DFT results

crystal	space group	theory	result	experimental value
Mn2FeSnN	P4/mmm	r2SCAN	ΔE_hull 95 meV/atom; E_coh 4.05 eV/atom; total DOS at the Fermi energy 0.35 per eV per atom; γ_bare 4.15 mJ/(mol K²); ρ 7.50 g/cm3; heat of formation with spin-orbit effects included -0.211 eV/atom	-
Ni2Ir	Cmcm	r2SCAN	ΔE_hull 47 meV/atom; E_coh 5.44 eV/atom; total DOS at the Fermi energy 1.28 per eV per atom; γ_bare 9.09 mJ/(mol K²); ρ 14.39 g/cm3; heat of formation with spin-orbit effects included 0.021 eV/atom	-
Ba4S3	R-3m	r²SCAN+rVV10	ΔE_hull 34 meV/atom; E_coh 4.66 eV/atom; total DOS at the Fermi energy 0.29 per eV per atom; γ_bare 4.69 mJ/(mol K²); ρ 4.05 g/cm3	-
Sr3RhCu	#11	r2SCAN	ΔE_hull 66 meV/atom; E_coh 3.07 eV/atom; total DOS at the Fermi energy 0.38 per eV per atom; γ_bare 4.50 mJ/(mol K²); ρ 4.48 g/cm3	-
Cu3TeS4	#31	r2SCAN	ΔE_hull 75 meV/atom; E_coh 3.37 eV/atom; total DOS at the Fermi energy 0.69 per eV per atom; γ_bare 12.96 mJ/(mol K²); ρ 4.68 g/cm3; heat of formation with spin-orbit effects included -0.142 eV/atom	-
WO2I2	#123	r²SCAN+rVV10	ΔE_hull 24 meV/atom; E_coh 4.73 eV/atom; total DOS at the Fermi energy 0.17 per eV per atom; γ_bare 1.95 mJ/(mol K²); ρ 5.87 g/cm3; heat of formation with spin-orbit effects included -1.316 eV/atom	WO2I2 (phase not stated): density = 6.39 g/cm³
Mg6In5Sn	Cmmm	r2SCAN	ΔE_hull 31 meV/atom; E_coh 2.26 eV/atom; total DOS at the Fermi energy 0.33 per eV per atom; γ_bare 9.2 mJ/(mol K²); ρ 5.09 g/cm3; heat of formation with spin-orbit effects included -0.131 eV/atom	-
CaSc3Pd4	#123	r2SCAN	ΔE_hull 0.0 meV/atom; E_coh 4.69 eV/atom; total DOS at the Fermi energy 0.55 per eV per atom; γ_bare 10.32 mJ/(mol K²); ρ 6.62 g/cm3	-